Computed values

| compound | space group | method | remark | result |
|---|---|---|---|---|
| Au3Ni4YO12 | Im-3, #204 | r2SCAN+U | - | crystal density 9.01 g cm⁻³ |
| Zr2Pd2CuAgIn2 | P-4m2 | r²SCAN | - | plasma energy ħω_p 3.68 eV; Fermi velocity v_F (rms) 5.09 ×10⁵ m/s; resistivity–mean free path product (ρλ) 19.2 ×10⁻¹⁶ Ω m²; minimum unscreened plasma frequency 3.53 eV; ω_p,max 3.75 eV; ρλ product along the best axis 18.4 ×10⁻¹⁶ Ω m² |
| Cs2CdCr4O14·2H2O | P-1, #2 | r²SCAN | - | O–H nearest-neighbor distance 0.98 Å; Cr–O nearest-neighbor distance 1.58 Å; Cd–O nearest-neighbor distance 2.24 Å; Cs–O nearest-neighbor distance 3.00 Å |
| SnCdSTe | P21/m, #11 | WC | - | calculated electronic band gap 0.0 eV |
| Al3CoY3Si2 | P-62m, #189 | N12 | - | mean atomic volume 18 A^3/atom |
| CoAl(110) on SiC(110) (zinc blende structure) | - | r2SCAN+rVV10 | this method failed its lab check | interfacial cleavage energy 3.32 J m-2; adhesion work (no more than twice the surface energy of the metal) 3.32 J m-2; Young–Dupré contact angle 76 deg |
| In3Pd2IrY3 | P-62m, #189 | r²SCAN | - | interband contribution to ε_2 at 0.5 eV 63; interband contribution to ε_2 at 0.75 eV 46; interband contribution to ε_2 at 1 eV 36; interband contribution to ε_2 at 1.25 eV 20; interband contribution to ε_2 at 1.5 eV 15; interband contribution to ε_2 at 2 eV 13 |
| P4/nmm LaOF(001) on Fm-3m BaSe(100) | - | r2SCAN+rVV10 with HSE06 band edges | - | VBO (LaOF relative to BaSe) -2.22 eV; CBO (LaOF relative to BaSe) 1.50 eV |
| Be2Si2PSbAs2 | P1, #1 | MACE-MPA-0 (machine-learned potential) | - | mean atomic volume 20 A^3/atom |
| CdCuRbSe2 | Cmme, #67 | r2SCAN+rVV10 | - | mean atomic volume 27 A^3/atom |
| AgHgF3 | R3c | r²SCAN | - | mean atomic volume 15 A^3/atom |
| Ag5MnBr12 | C2/m | r2SCAN+rVV10 | - | formation energy from the elements -0.4 eV/atom |